When UHfSe<sub>4</sub> [C2/m] is calculated with r2SCAN+rVV10, the magnetic moment on the uranium atom is 1.98 Bohr magnetons. When GdAsO<sub>3</sub> [P2<sub>1</sub>/c] is calculated with r2SCAN meta-GGA, the magnetic moment on the gadolinium atom is 6.90 Bohr magnetons. When Ca<sub>3</sub>Al [Cmcm] is calculated with r2SCAN meta-GGA, the magnetic moment on the aluminum atom is 0.09 Bohr magnetons. When SrYNiO<sub>4</sub> [I4mm] is calculated with r2SCAN+U, the magnetic moment on the nickel atom is 1.14 Bohr magnetons. When Co<sub>2</sub>NiIr<sub>3</sub> [Cmmm] is calculated with r2SCAN meta-GGA, the magnetic moment on the nickel atom is -0.71 Bohr magnetons. When NaBaFeCmO6 [F-43m] is calculated with r2SCAN+U, the magnetic moment on the iron atom is 3.66 Bohr magnetons, the local magnetic moment on Cm is 4.88 Bohr magnetons and the magnetic moment on the oxygen atom is -0.07 Bohr magnetons. When MoMnCo<sub>4</sub> [F-43m] is calculated with r2SCAN meta-GGA, the magnetic moment on the molybdenum atom is -0.72 Bohr magnetons, the magnetic moment on the manganese atom is 3.53 Bohr magnetons and the magnetic moment on the cobalt atom is 1.79 Bohr magnetons. We ran r2SCAN meta-GGA on CoNiIr<sub>2</sub> [C2/m] and found that its magnetic moment on the cobalt atom is 2.12 Bohr magnetons, its magnetic moment on the nickel atom is 0.85 Bohr magnetons and its magnetic moment on the iridium atom is 0.47 Bohr magnetons. We ran r2SCAN+rVV10 on ReBr<sub>2</sub>Cl<sub>3</sub> [P-1] and found that its magnetic moment on the rhenium atom is 1.20 Bohr magnetons. We ran r2SCAN meta-GGA on HfMoFe<sub>4</sub> [F-43m] and found that its magnetic moment on the hafnium atom is -0.27 Bohr magnetons, its magnetic moment on the molybdenum atom is 0.37 Bohr magnetons and its magnetic moment on the iron atom is 2.58 Bohr magnetons. When FeAuF<sub>6</sub> [R-3] is calculated with r2SCAN+U, the magnetic moment on the iron atom is 4.00 Bohr magnetons, the magnetic moment on the gold atom is -0.99 Bohr magnetons and the magnetic moment on the fluorine atom is -0.04 Bohr magnetons. We ran r2SCAN meta-GGA on Fe<sub>3</sub>Rh<sub>3</sub>Pt<sub>2</sub> [Pmmm] and found that its magnetic moment on the platinum atom is 0.03 Bohr magnetons. When LiUAsO [P4/nmm] is calculated with r2SCAN meta-GGA, the magnetic moment on the uranium atom is 1.73 Bohr magnetons, the magnetic moment on the arsenic atom is -0.07 Bohr magnetons and the magnetic moment on the oxygen atom is -0.07 Bohr magnetons. We ran r2SCAN+U on CaCoTeO<sub>6</sub> [C2] and found that its magnetic moment on the cobalt atom is 0.91 Bohr magnetons. When CrAmO<sub>3</sub> [Pnma] is calculated with r2SCAN+U, the magnetic moment on the americium atom is 5.45 Bohr magnetons. We ran r2SCAN+U on CrPaTiO6 [P-31c] and found that its magnetic moment on the chromium atom is 2.52 Bohr magnetons. We ran r2SCAN+U on LaMnO<sub>3</sub> [P4/mbm] and found that its magnetic moment on the manganese atom is 3.48 Bohr magnetons. Experiment gives LaMnO3 (Pnma) an ordered moment of 3.7 μB (for Mn). We ran r2SCAN+U on Cs<sub>2</sub>NpO<sub>2</sub>Br<sub>4</sub> [C2/m] and found that its magnetic moment on the neptunium atom is 0.84 Bohr magnetons and its magnetic moment on the oxygen atom is -0.04 Bohr magnetons. We ran r2SCAN+U on Ba2CuMgV2F14 [C2/c] and found that its magnetic moment on the copper atom is -0.75 Bohr magnetons and its magnetic moment on the vanadium atom is 1.50 Bohr magnetons. We ran r2SCAN meta-GGA on NbFeNi<sub>14</sub> [P4/mmm] and found that its magnetic moment on the niobium atom is -0.15 Bohr magnetons and its magnetic moment on the iron atom is 3.28 Bohr magnetons. We ran r2SCAN+U on FeRhO<sub>4</sub> [P2<sub>1</sub>/c] and found that its magnetic moment on the iron atom is 3.75 Bohr magnetons and its magnetic moment on the rhodium atom is -0.62 Bohr magnetons. We ran r2SCAN+U+rVV10 on CsYCoCl<sub>6</sub> [C2] and found that its magnetic moment on the cobalt atom is 2.69 Bohr magnetons.